| crystal | symmetry | system | experiment | functional | remark | E$_{form}$ [eV atom⁻¹] |
|---|---|---|---|---|---|---|
| SbB$_2$O$_3$F$_3$ | P2$_1$ | - | - | r²SCAN+rVV10 | - | -2.5 |
| AgAuF4 | I4/mcm | - | - | r²SCAN | - | -1.3 |
| Y$_2$NiZn | P4/mmm | - | - | r²SCAN+rVV10 | - | -0.4 |
| Sn$_2$SeS$_3$ | Pmn2$_1$ | - | - | r²SCAN+rVV10 | - | -0.5 |
| SrTiSi$_2$O$_7$ | Cmcm | - | - | SevenNet-l3i5+D3(BJ) (machine-learned potential) | - | -3.0 |
| CsClI$_6$ | R$\bar{3}$m | - | - | PET-MAD-S 1.6 (machine-learned potential) | - | -0.7 |
| NbMn$_3$Pd$_{12}$ | P4/mmm | - | - | r²SCAN | - | -0.4 |
| 2H-barium nickelate | - | - | - | r²SCAN | - | -2.0 |
| Hg$_5$Cu | P4/mmm | - | - | HSE06 | - | 0.1 |
| Na2Sr2ZnHgBi2 | P-4m2 | 3 + 3 superlattice | - | PET-MAD-S 1.6 (machine-learned potential) | - | -0.6 |
| SrSnP | P4/nmm | - | - | r²SCAN | - | -0.9 |
| BaVWO$_6$ | C2 | - | - | r²SCAN+U | - | -2.6 |
| Sc$_4$P$_3$ | R$\bar{3}$m | - | - | r²SCAN | - | -1.4 |
| β-TiCu$_3$ | - | - | - | r²SCAN | - | -0.1 |
| Ti6Ru2CoNiCu2 | I4mm | - | - | SCAN | doubtful: it includes the strain energy of another functional's geometry | -0.5 |
| K$_2$SmTmTe$_4$ | P2/m | - | - | r²SCAN+rVV10 | - | -1.6 |
| Ag$_7$In | Fm$\bar{3}$m | - | - | vdW-DF-C09 | - | 0.0 |
| Mg$_2$Ag$_3$Cd$_3$ | P$\bar{6}$m2 | - | - | PBEsol | - | -0.2 |
| K$_2$Sb$_2$Te$_3$Se | P1 | - | - | r²SCAN+rVV10 | - | -0.6 |
| Ba$_2$CuIO$_6$ | I4/mmm | - | - | r²SCAN | - | -1.7 |
| Zr$_4$In$_5$Al$_2$ | P2/m | - | - | r²SCAN | - | -0.4 |
| AuAgCo$_2$In$_2$ | P3m1 | - | - | PET-OMat-S (machine-learned potential) | - | 0.2 |
| Ti$_3$Nb$_3$Ga$_2$ | R32 | - | - | PBEsol | - | -0.3 |
| KCN | C2 | - | KCN (Fm-3m): formation enthalpy -113 kJ/mol (298 K) | r²SCAN | - | -0.4 |